Computed values

At the SevenNet-0 (machine-learned potential) level, CsMgN3O6 in R3 shows a unit cell volume (hexagonal axes) of 488.4 Å³ and a number of atoms in the cell of 33. According to r²SCAN, As1 Lu1 O1 Ru1 in #129 has a unit cell volume (8 atoms) of 125.6 Å³. At the r²SCAN+rVV10 level, Ge2SbAs3 in Pbam shows a unit cell volume of 604.3 Å³ and a number of atoms in the cell of 24. At the r²SCAN+D3(BJ) level, Ba2LaTaSe6 in R-3 shows a unit cell volume (hexagonal axes) of 910.3 Å³ and a number of atoms in the cell of 30. At the PBEsol level, C1 Li6 Te1 in #187 shows a unit cell volume (Z = 1) of 120.1 Å³. At the r²SCAN level, Ir1 Mg1 Mn1 O6 in #149 shows a unit cell volume of 94.50 Å³ and a number of atoms in the cell of 9. At the r²SCAN level, Cr2 Fe1 in #63 shows a unit cell volume of 135.9 Å³, a number of formula units Z of 4 and a volume per atom of 11.33 Å³. At the r²SCAN level, VWZn in P3m1 shows a unit cell volume of 43.13 Å³ and a number of formula units Z of 1. At the MACE-MPA-0 (machine-learned potential) level, Ni4 Zn1 in #87 shows a unit cell volume (10 atoms) of 113.5 Å³ and a volume per atom of 11.35 Å³. According to r²SCAN, Ge2 Hf2 Ni1 Pt1 in #115 has a unit cell volume (Z = 1) of 106.7 Å³ and a volume per atom of 17.78 Å³. According to r²SCAN+rVV10, Cl10 Cs4 Mg3 in #139 has a unit cell volume of 940.8 Å³ and a number of formula units Z of 2. According to LDA, KP2 in Fd-3m has a unit cell volume of 453.2 Å³, a number of atoms in the cell of 24 and a volume per atom of 18.88 Å³. At the HSE06+D3 level, K2PbO2 in Cm shows a unit cell volume (Z = 2) of 210.1 Å³. According to MACE-MPA-0 (machine-learned potential), Cs1 Ge1 I1 O6 in #149 has a unit cell volume (Z = 1) of 161.3 Å³. At the r²SCAN level, In1 Sn1 V6 in #51 shows a unit cell volume of 250.9 Å³ and a number of formula units Z of 2. According to PBEsol, Fe5 Y1 in #191 has a unit cell volume (Z = 1) of 80.94 Å³.